Formula; Space group; Case; Functional; Remark; Result
MgTe1−xSex (x = 0.75); P63mc; random solid solution; HSE06 hybrid DFT; -; calculated energy gap 3.2 eV
In3La2Ge3; Pmmm; -; r2SCAN meta-GGA; -; "ε″ (interband, 3 eV) 10; ε″ (interband, 5 eV) 6.5"
Au2CuMg3Y3; P-62m; -; r2SCAN meta-GGA; -; "elastic shear modulus 26.8 GPa; elastic modulus (E) 71.6 GPa; Poisson ratio (ν) 0.34; density 6.62 g/cm3; incompressibility K 72.3 GPa; universal anisotropy factor A_U 1.1"
γ-Y2Si2O7; -; silicon vacancy (VSi); r2SCAN with HSE06 band edges; -; "E_ZPL (electron capture, initial charge -3) 2.83 eV; reorganisation energy λ for electron capture by a centre of charge -3 1.52 eV; ⟨ħω⟩ (e⁻ capture, initial q = -3) 62 meV; Huang–Rhys factor S (lower bound, electron capture, q = -3) 24.4; classical nonradiative multiphonon (NMP) barrier for electron capture in charge state -3 0.28 eV; vertical emission energy for radiative electron capture by the -3 state 1.30 eV"
half-Heusler NiTbSb; -; -; r2SCAN meta-GGA; 4f levels left out; calculated energy gap 0.4 eV
AlLi3N2; Ia-3; nitrogen vacancy (VN), at (0, 0, 0), Wyckoff 8a; r2SCAN with HSE06 band edges; -; "E_ZPL (electron capture, initial charge +2) 3.03 eV; ⟨ħω⟩ (e⁻ capture, initial q = +2) 69 meV; vertical emission energy for radiative electron capture by the +2 state 2.36 eV"
TlSbF8; Amm2; -; G0W0+BSE; -; "reflectance (589 nm) 6.917 %; real refractive index (589 nm) 1.714"
NdB4; P4/mbm; -; r2SCAN meta-GGA; -; "ε″ (interband, 0.5 eV) 55; ε″ (interband, 0.75 eV) 49; ε″ (interband, 1 eV) 31; ε″ (interband, 1.25 eV) 16; ε″ (interband, 1.5 eV) 9.9; ε″ (interband, 2 eV) 7.8"
amorphous Ta63Si24Ti13 oxide; -; -; r2SCAN+rVV10; a learned potential made the glass; "harmonic specific heat at 100 K 0.146 kJ/(kg K); harmonic specific heat at 150 K 0.218 kJ/(kg K); harmonic specific heat at 200 K 0.275 kJ/(kg K); harmonic specific heat at 250 K 0.319 kJ/(kg K); harmonic specific heat at 300 K 0.354 kJ/(kg K); harmonic specific heat at 400 K 0.402 kJ/(kg K)"
Al4RuSr; Pmma; -; r2SCAN meta-GGA; -; "elastic constant C11 121 GPa; elastic constant C12 55.6 GPa; elastic constant C13 24.7 GPa; elastic constant C22 135 GPa; elastic constant C23 33.4 GPa; elastic constant C33 81.9 GPa"
Al6AuCuY2; P4mm; -; PBEsol with spin–orbit coupling; -; room-temperature resistivity 18 μΩ cm
InCuTi2; P4/mmm; -; r2SCAN meta-GGA; -; "absorption cross section per unit volume of a small sphere in water from 400 to 700 nm 16 μm²/μm³; absorption cross section per unit volume of a small sphere in water from 700 to 1350 nm 6.0 μm²/μm³"
AuGaTe2; P1; -; r2SCAN+rVV10; -; average volume per atom 30 Å³/atom
K2Ga2Sb2O7; P-3m1; -; r2SCAN meta-GGA; -; "V_zz(K) 0.91 ×10²¹ V/m²; potassium electric field gradient (EFG) asymmetry parameter 0.00; modulus of the potassium nuclear quadrupole coupling e²Qq/h 1.32 MHz; highest nuclear quadrupole resonance frequency of potassium 0.661 MHz; V_zz(Ga) -1.00 ×10²¹ V/m²; gallium electric field gradient (EFG) asymmetry parameter 0.00"
CaNi2Ge2; I4/mmm; -; r2SCAN meta-GGA; -; "V_zz(Ca) -0.75 ×10²¹ V/m²; calcium electric field gradient (EFG) asymmetry parameter 0.00; modulus of the calcium nuclear quadrupole coupling e²Qq/h 0.744 MHz; highest nuclear quadrupole resonance frequency of calcium 0.159 MHz; V_zz(Ge) 7.95 ×10²¹ V/m²; germanium electric field gradient (EFG) asymmetry parameter 0.00"
monoclinic Ga2S3; -; self-trapped hole (STH); r2SCAN meta-GGA; -; "trapping energy 0.10 eV; height of the level above the top of the valence band 0.61 eV; energy cost of the lattice distortion 0.51 eV"